Computed values

O12PbSr4Zr3 (#229)
functional: r²SCAN
heat of formation: -3.1 eV/atom

ClCrLaO4 (#12)
functional: r²SCAN
magnitude of e²qQ/h at the Cr site: 12.0 MHz
frequency of the uppermost Cr NQR line: 6.11 MHz
EFG Vzz (Cl): 2.98 ×10²¹ V/m²
Cl-site field-gradient asymmetry parameter: 0.11
magnitude of e²qQ/h at the Cl site: 5.89 MHz
frequency of the uppermost Cl NQR line: 2.95 MHz

Mn2RuSi (#25)
functional: r²SCAN
N_3d(EF) of Mn in states/(eV·Mn atom): 0.51
N_4d(EF) of Ru in states/(eV·Ru atom): 0.55
N_3p(EF) of Si in states/(eV·Si atom): 0.22

AuNi4Tb(100) surface (#216), outermost layer 2 Ni, subsurface Tb and, on the other side, outermost layer Au, subsurface 2 Ni
functional: r²SCAN
average surface formation energy: 2.01 J/m2
directionally averaged mean tensile surface stress f: 1.1 N/m

CaSiSr (#62)
functional: r²SCAN
first moment of the normalized strontium partial phonon density of states: 93 1/cm
first moment of the normalized calcium partial phonon density of states: 166 1/cm
first moment of the normalized silicon partial phonon density of states: 197 1/cm

Si(111) contacted by PdTe
functional: r2SCAN with HSE06 band edges
remark: this method failed its lab check
n-type Schottky barrier: 0.64 eV
p-type Schottky barrier: 0.48 eV

CaO2SSi (#99)
functional: DD-RSH-CAM
calculated min. direct gap: 3.212 eV

enargite-type Cu3PSe4
functional: r²SCAN
bulk modulus K: 72 GPa